crystal	symmetry	theory	result	experiment
tetragonal Na7NbSiS8	P-4	r²SCAN	crystal density 2.26 g/cc; atomization energy per atom 3.73 eV per atom	-
cubic MgIrSb	F-43m	PBE	crystal density 9.11 g/cc; E_hull (compound itself excluded from the hull) -13 meV atom⁻¹; atomization energy per atom 4.21 eV per atom; DOS at the Fermi level 0.62 per eV per atom	-
In3GaN4	P-43m	r²SCAN	crystal density 6.76 g/cc; atomization energy per atom 3.84 eV per atom	-
double perovskite cesium silver indium bromide	Fm-3m	r²SCAN	crystal density 4.75 g/cc; E_hull (compound itself excluded from the hull) -7 meV atom⁻¹; atomization energy per atom 2.84 eV per atom	-
hexagonal LaPd5	P6/mmm	r²SCAN	crystal density 10.07 g/cc; E_hull (compound itself excluded from the hull) -36 meV atom⁻¹; atomization energy per atom 4.67 eV per atom; DOS at the Fermi level 0.99 per eV per atom	-
rhombohedral Gd3Pd4	R-3	r²SCAN	crystal density 10.11 g/cc; E_hull (compound itself excluded from the hull) -9 meV atom⁻¹; atomization energy per atom 4.93 eV per atom; DOS at the Fermi level 0.43 per eV per atom	-
hexagonal Na2LiBi	P6_3/mmc	r2SCAN+rVV10	crystal density 4.05 g/cc; E_hull (compound itself excluded from the hull) 1 meV atom⁻¹; atomization energy per atom 2.15 eV per atom	-
tetragonal Cs2PdCl4 (cesium tetrachloropalladate(II))	P4/mmm	r²SCAN	crystal density 3.24 g/cc; E_hull (compound itself excluded from the hull) -45 meV atom⁻¹; atomization energy per atom 3.18 eV per atom	density = 3.39 g/cm³ (tetragonal)
triclinic Zn6Ge3Se5S7	P1	r²SCAN	crystal density 4.38 g/cc; E_hull (compound itself excluded from the hull) 23 meV atom⁻¹; atomization energy per atom 3.24 eV per atom	-
rhombohedral Li13Al2Si2	R-3m	PBE	crystal density 1.23 g/cc; E_hull (compound itself excluded from the hull) 18 meV atom⁻¹; atomization energy per atom 2.35 eV per atom; DOS at the Fermi level 0.25 per eV per atom	-
Tl2Mo2O7	Cmce	r2SCAN+rVV10	crystal density 6.16 g/cc; E_hull (compound itself excluded from the hull) 25 meV atom⁻¹; atomization energy per atom 5.16 eV per atom	-
monoclinic CoVO(PO4)	C2/c	PBEsol	crystal density 4.29 g/cc; DOS at the Fermi level 0.62 per eV per atom	-
trigonal Pu2O3 (plutonium sesquioxide)	P-3m1	r²SCAN	crystal density 11.91 g/cc; atomization energy per atom 6.37 eV per atom	density = 11.47 g/cm³ (β, theoretical (X-ray) density)
trigonal Cd2SF2	P-3m1	r2SCAN+rVV10	crystal density 6.21 g/cc; E_hull (compound itself excluded from the hull) 27 meV atom⁻¹; atomization energy per atom 3.31 eV per atom	-
rhombohedral CsY3Te4	R-3m	PBE	crystal density 5.43 g/cc; E_hull (compound itself excluded from the hull) 14 meV atom⁻¹; atomization energy per atom 4.24 eV per atom; DOS at the Fermi level 0.33 per eV per atom	-
VF2	Pbcn	r2SCAN+U	crystal density 3.99 g/cc; E_hull (compound itself excluded from the hull) 5 meV atom⁻¹	VF2 (P42/mnm): density = 3.96 g/cm³ (293 K)
tetragonal TaW	P4/nmm	PBEsol	crystal density 18.30 g/cc; mean NN distance 2.758 Å; cell length a 3.192 Å; c 6.499 Å; average W-site bond length (8 nearest neighbors) 2.758 Å	-
CaNiAs	P-6m2	r²SCAN	crystal density 4.98 g/cc; E_hull (compound itself excluded from the hull) -14 meV atom⁻¹; atomization energy per atom 4.11 eV per atom; DOS at the Fermi level 0.56 per eV per atom	-
rhombohedral CsRbZrF6	R3	r²SCAN	crystal density 3.30 g/cc; E_hull (compound itself excluded from the hull) 41 meV atom⁻¹; atomization energy per atom 5.02 eV per atom	-
Heusler YPd2In	-	PBEsol	crystal density 9.23 g/cc; DOS at the Fermi level 0.50 per eV per atom	-
KLa2TaO6	P21/c	r²SCAN	crystal density 6.36 g/cc; atomization energy per atom 6.66 eV per atom	-
tetragonal LiAuO2	P4_2/mmc	r²SCAN	crystal density 8.39 g/cc; E_hull (compound itself excluded from the hull) -88 meV atom⁻¹; atomization energy per atom 3.69 eV per atom	-
monoclinic Re3P	C2/m	PBE	crystal density 17.16 g/cc; atomization energy per atom 6.86 eV per atom; DOS at the Fermi level 0.58 per eV per atom	-
hexagonal ZrIBr	P-6m2	r2SCAN+rVV10	crystal density 5.90 g/cc; atomization energy per atom 4.21 eV per atom	-